Computed values

compound & space group & method & remark & result \\
\hline
Fe$_{2}$YSrO$_{5}$ & P4/mmm & r²SCAN+rVV10 & other calculations of this phase find no net moment & M$_{tot}$ 8.46 μB per formula unit \\
FeCsI$_{2}$Br & C2/m & GGA-PBEsol & another spin order may be lower & total magnetic moment 4.0 μB/formula unit \\
Co2CuAl & P4/mmm & r²SCAN+SOC & another spin order may be lower & magnetic moment 2.14 μB per formula unit \\
Fe12GaSn & P2/m & GGA-PBEsol & another spin order may be lower & total magnetic moment per formula unit 26.26 μB \\
K2WNCl5 & I4mm & r²SCAN+U+rVV10 & - & magnetic moment per formula unit 0.00 μB \\
YBi(BO3)2 & R-3 & r2SCAN meta-GGA & - & net magnetic moment 0.00 μB per formula unit \\
USc$_{2}$YO$_{6}$ & Pmc2$_{1}$ & r2SCAN meta-GGA & - & magnetic moment 0.00 μB/formula unit \\
TiHfCa$_{2}$O$_{6}$ & P2$_{1}$/c & PBE0 & - & total spin moment per formula unit 0.00 μB \\
uranium dioxide & Immm & r2SCAN meta-GGA & - & total magnetic moment 2.00 μB per formula unit \\
IrMgO$_{4}$ & Cmmm & r2SCAN meta-GGA & - & M$_{tot}$ 1.00 μB per formula unit \\
ZnFe$_{3}$ & Fm-3m & WC & - & net magnetic moment 6.76 μB/formula unit \\
NiBeF$_{5}$ & P1 & r²SCAN+U & - & net magnetic moment per f.u. 1.00 μB \\
Ti$_{8}$ON$_{3}$ & Cmmm & r2SCAN meta-GGA & - & net moment 0.00 μB/formula unit \\
AlFe$_{2}$Sm & Pmma & r2SCAN meta-GGA & 4f moments left out; the magnetic order is undecided & magnetic moment 4.2 μB per formula unit \\
MoRuScO$_{6}$ & P-42$_{1}$m & r2SCAN meta-GGA & - & total magnetic moment per formula unit 0.00 μB \\
SnGe$_{2}$Sb & R-3m & r²SCAN+rVV10 & - & total magnetic moment per formula unit 0.00 μB \\